First-principles data

* LuCuSn (P63mc): DFT-r2SCAN number of 5s electrons per tin atom in filled states 1.3, occupied Sn 5s band center relative to the Fermi level -8.19 eV, number of 5p electrons per tin atom in filled states 3.3, occupied Sn 5p band center relative to the Fermi level -2.95 eV
* CdZnTeSe (R3m): r2SCAN+rVV10 (remark: without LO-TO splitting) top zone-centre optical mode 186 1/cm
* rutile SnO2 (P42/mnm), Zr substituting for Sn, 12.5% Zr: DFT-HSE06 a-axis length 4.770 Å, cell parameter along the c axis 3.197 Å, average distance from the dopant site to its 6 nearest neighbors 2.088 Å, relative change in mean atomic volume 0.897 %
* Ag2Pb2S3 (C2/m): PET-OMAD-S (machine-learned potential) lowest Γ-point phonon frequency excluding acoustic modes (imaginary reported as negative) 16.98 1/cm
* PbB2SeS3 (C2): DFT-r2SCAN Se–neighbour distance averaged over the 2 closest atoms 2.084 Å, S–neighbour distance averaged over the 2 closest atoms 1.927 Å
* KMn(PO4)2 (P-1): r2SCAN+U electron effective mass at 11° from [01−1] 0.89 m_0, electron effective mass m_e* at 23° from a 1.7 m_0, m_e* at 31° from the (010) plane normal 14 m_0
* Cu2GeTe4 (I-42m): r2SCAN+rVV10 bare Drude plasma energy 3.62 eV, smallest principal value of unscreened ħω_p 3.44 eV, energy of the lowest plasmon mode 16.41 eV, absorptance averaged over the solar spectrum in the opaque limit 55 %, fraction of daylight transmitted by a 10-nm-thick film 64 %, width of the hyperbolic region 0.00 eV
* NbO2 (niobium dioxide) (P21/c): DFT-r2SCAN E_hull 38 meV/atom, cohesive energy (E_coh) 6.79 eV per atom, calculated density 5.72 g/cm³ [experimental value: NbO2 (I41/a): density 5.9 g/cm³ (X-ray); NbO2 (tetragonal, I41/a): cohesive energy 6.9272 eV per atom (0 K)]
* Y2Zr2N3 (R-3m): DFT-r2SCAN ΔH_f -1.62 eV per atom
* MgAg2ZrSe4 (I-4), +3.6% biaxial strain in the (001) plane, other dimensions held: rMS-RPBEl directionally averaged hole effective mass (harmonic mean) 1.218 m_0
* HfNbTi2N2 (Pm): DFT-PBEsol volume 13.1 A^3/atom
* LaGaP (C2/m): r2SCAN+rVV10 number of 3p electrons per phosphorus atom in filled states 3.7, occupied P 3p band center relative to the Fermi level -2.81 eV
* Rb2C6O4Br2·2H2O (P21/c): r2SCAN with spin–orbit coupling (remark: The undoped crystal's own electrons and holes change the coefficient by 10 μV/K or more up to 10¹⁸ per cm³ at 900 K, and the second set's often at heavier doping and lower temperature too. Those values hang on the gap, and on giving electrons and holes the same relaxation time. r2SCAN usually makes a gap too narrow. HSE06 gives these bands a gap of 2.29 eV) intrinsic Seebeck coefficient at 900 K with DOS scattering 161 uV/K
* HfZr2Au (P4mm): DFT-r2SCAN number of 5d electrons per hafnium atom in filled states 3.0, occupied Hf 5d band center relative to the Fermi level -1.96 eV, number of 4d electrons per zirconium atom in filled states 3.1, occupied Zr 4d band center relative to the Fermi level -1.42 eV, number of 5d electrons per gold atom in filled states 9.5, occupied Au 5d band center relative to the Fermi level -5.41 eV
* YScAsTe (R3m): DFT-HSE06 lowest Γ-point phonon frequency excluding acoustic modes (imaginary reported as negative) 114.8 1/cm
* amorphous Hf57Al43 oxynitride with 22% N: r2SCAN+rVV10 (remark: a learned potential made the glass) glass-limit thermal conductivity at room temperature from Cahill's formula 1.0 W/mK, high-temperature limit of the Cahill-Pohl minimum thermal conductivity 1.2 W/mK, longitudinal acoustic (LA) sound velocity v_LA 5.36 km s⁻¹, transverse sound velocity 2.85 km s⁻¹